{"compound": "Ag2FeCuP2O8", "space_group": "P-4", "system": "+3% uniaxial strain along [001], other dimensions held", "method": "PBEsol+DMFT", "max. long-lived d moment (PM state) [μ_B]": 3.829, "max. d-shell μ_inst [μ_B]": 3.852}
{"compound": "triclinic GdHf7O15F", "space_group": "P1", "method": "DFT (r2SCAN)", "remark": "the magnetic order is undecided", "total magnetic moment per atom [Bohr magnetons per atom]": 0.3}
{"compound": "orthorhombic thulium chromium boride (TmCrB4)", "space_group": "Pbam", "method": "DFT (r2SCAN)", "free-carrier plasma frequency [eV]": 0.69, "root mean square (RMS) electron velocity on the Fermi surface [×10⁵ m/s]": 2.31, "ρ_0λ product [×10⁻¹⁶ Ω m²]": 250, "lowest plasma frequency ω_p [eV]": 0.59, "maximum plasma energy ħω_p [eV]": 0.76, "resistivity–mean free path product along the best axis [×10⁻¹⁶ Ω m²]": 199}
{"compound": "monoclinic In4GaAlN3As3", "space_group": "Cm", "method": "PET-OMAD-S (machine-learned potential)", "volume per atom [Å³/atom]": 19}
{"compound": "monoclinic GaTeS3", "space_group": "P21/c", "method": "r2SCAN + spin-orbit coupling", "VB spin splitting [meV]": 0.00, "linear spin-splitting coefficient for holes [eV Å]": 0.00, "magnitude of the conduction-band spin splitting [meV]": 0.00, "spin-splitting coefficient α_CB [eV Å]": 0.00}
{"compound": "hexagonal strontium silver silicide (SrAgSi)", "space_group": "P63/mmc", "system": "neutral carbon interstitial defect, supercell of 24 atoms", "method": "DFT (r2SCAN)", "displacement d_max of the most displaced host atom [Å]": 0.450}
{"compound": "monoclinic InAsSe", "space_group": "C2/m", "method": "G0W0 from r2SCAN (with r2SCAN's spin-orbit coupling added)", "calculated direct QP gap (G₀W₀+SOC) [eV]": 0.83, "calculated ΔE_g (direct minus fundamental, SOC-corrected G0W0) [eV]": 0.03}
{"compound": "orthorhombic KSnO(PO4)", "space_group": "Pna21", "system": "native tin interstitial", "method": "r2SCAN with HSE06 band edges", "remark": "further charges may be stable", "ZPL (e⁻ capture at q = +3) [eV]": 4.85, "d_FC (electron capture, initial charge state +3) [eV]": 1.31, "luminescence peak if a centre of charge +3 captures an electron radiatively [eV]": 3.55, "PL FWHM (300 K, electron capture, initial charge +3) [eV]": 0.73}
{"compound": "orthorhombic strontium platinum oxide (Sr2PtO4)", "space_group": "Cmmm", "method": "DFT (r2SCAN)", "reciprocal of the direction-averaged inverse hole effective mass [m_0]": 1.491}
{"compound": "Ca4Rh3C5", "space_group": "C2/m", "method": "DFT (r2SCAN)", "Ca 3d partial density of states at the Fermi level per eV per Ca atom": 0.18, "Rh 4d partial density of states at the Fermi level per eV per Rh atom": 0.36, "C 2p partial density of states at the Fermi level per eV per C atom": 0.17}
{"compound": "orthorhombic Ru3Ir intermetallic", "space_group": "Imm2", "system": "(100) face, 4.1 Å thick film", "method": "DFT (r2SCAN)", "work function [eV]": 4.6}
{"compound": "hexagonal BaPtZn intermetallic", "space_group": "P63/mmc", "method": "DFT (r2SCAN)", "real permittivity ε′ at 633 nm": -2.6, "ε″(633 nm)": 14}
{"compound": "BAl4PSb2As2", "space_group": "Pm", "method": "MVS", "reciprocal of the direction-averaged inverse hole effective mass [m_0]": 0.239}
{"compound": "amorphous N-Si (48 at.% Si, balance N, 2.539 g/cm3)", "method": "r2SCAN+rVV10", "remark": "a learned potential made the glass; this method failed its lab check; its conductivities tend to be low", "Allen–Feldman thermal conductivity κ_AF at 300 K [W/m-K]": 1.07, "D_th at 300 K [mm²/s]": 0.591}
{"compound": "rhombohedral ScIn(BO3)2", "space_group": "R-3", "system": "hydrogen interstitial defect", "method": "hybrid DFT (HSE06)", "(−/+) charge transition level above the VBM [eV]": 4.17, "(−/+) charge transition level below the CBM [eV]": 1.80}
{"compound": "Cd3BeN2O", "space_group": "P4/mmm", "method": "AM05", "mean density of states in a window of roughly ±0.2 eV centred on E_F [states/eV per atom]": 0.095}